Calculated properties

r2SCAN+rVV10 with HSE06 band edges gives a vertical MgBr2/BiITe heterostructure of monolayers a conduction-band offset (MgBr2 minus BiITe) of 2.44 eV.
r2SCAN+rVV10 with HSE06 band edges predicts that SnS2 on HfNBr has a conduction-band offset (SnS2 minus HfNBr) of -0.909 eV.
r2SCAN+rVV10 with HSE06 band edges predicts that a vertical PbO/BiOI heterostructure of monolayers has a conduction-band offset (PbO minus BiOI) of 2.93 eV.
r2SCAN+rVV10 with HSE06 band edges gives a vertical BiOCl/WSTe heterostructure of monolayers (remark: unreliable, as it has next to no gap) a conduction-band offset (BiOCl minus WSTe) of -1.60 eV.
r2SCAN+rVV10 with HSE06 band edges predicts that a vertical WSi2N4/InSe heterostructure of monolayers has a conduction-band offset (WSi2N4 minus InSe) of 1.09 eV.
r2SCAN+rVV10 with HSE06 band edges predicts that a vertical GaSe/GeH heterostructure of monolayers has a conduction-band offset (GaSe minus GeH) of -0.190 eV.
r2SCAN+rVV10 with HSE06 band edges gives a vertical WSSe/WSi2N4 heterostructure of monolayers a conduction-band offset (WSSe minus WSi2N4) of -0.328 eV.
r2SCAN+rVV10 with HSE06 band edges predicts that a vertical GaS/ZrNCl heterostructure of monolayers has a conduction-band offset (GaS minus ZrNCl) of 1.021 eV.
r2SCAN+rVV10 with HSE06 band edges predicts that In2Se3-oct on CdI2 has a conduction-band offset (In2Se3-oct minus CdI2) of -1.816 eV.
r2SCAN+rVV10 with HSE06 band edges predicts that a vertical HfNI/SnSe2 heterostructure of monolayers has a conduction-band offset (HfNI minus SnSe2) of 1.19 eV.
r2SCAN+rVV10 with HSE06 band edges predicts that a vertical W0.75Mo0.25Se2/MoSe2 heterostructure of monolayers has a conduction-band offset (W0.75Mo0.25Se2 minus MoSe2) of 0.234 eV.
r2SCAN+rVV10 with HSE06 band edges gives a vertical MoSeS/ZrS2 heterostructure of monolayers a conduction-band offset (MoSeS minus ZrS2) of 0.635 eV.
r2SCAN+rVV10 with HSE06 band edges gives a vertical YOBr/Bi2Te2S heterostructure of monolayers a conduction-band offset (YOBr minus Bi2Te2S) of 2.73 eV.
r2SCAN+rVV10 with HSE06 band edges predicts that a vertical arsenene/PbI2 heterostructure of monolayers has a conduction-band offset (arsenene minus PbI2) of 0.682 eV.
r2SCAN+rVV10 with HSE06 band edges predicts that PtSeTe on WSeS has a conduction-band offset (PtSeTe minus WSeS) of 0.215 eV.